Computed values

r²SCAN gives Y12Ni6Pd (space group Im-3) a total spin moment per formula unit of 3.65 μB. WC predicts that NbCo3Ge2 (space group P4/mmm) (remark: another spin order may be lower) has a total spin moment of 1.13 μB/formula unit. r2SCAN+rVV10 gives Rb2AcUTe4 (space group P2/m) a magnetic moment per formula unit of 3.00 μB. r2SCAN+rVV10 gives Sr2SnTe3 (space group Imm2) a total magnetization of 0.00 μB per formula unit. r²SCAN gives HfZr15O32 (space group I-42m) a net moment per formula unit of 0.00 μB. AM05 gives RbCuAlN2 (space group P-4m2) (remark: another spin order may be lower) a total spin moment of 0.55 μB/formula unit. r2SCAN+rVV10 predicts that Tl2SbSe (space group P4/mmm) has a total magnetic moment per formula unit of 0.00 μB. r²SCAN predicts that ScTaW2C4 (space group Pmmn) has a total spin moment per formula unit of 0.00 μB. r²SCAN predicts that Ag3Sb (space group Pmmn) has a magnetic moment of 0.00 μB per formula unit. r2SCAN+rVV10 gives KInSe (space group Cmcm) a total magnetic moment of 0.00 μB per formula unit. HSE predicts that scandium aluminate (ScAlO3) (space group R3c) has a net magnetic moment of 0.00 μB/formula unit. LDA+U gives CaFeSb2O6 (space group R3) (remark: another spin order may be lower) a magnetic moment of 4.0 μB/formula unit.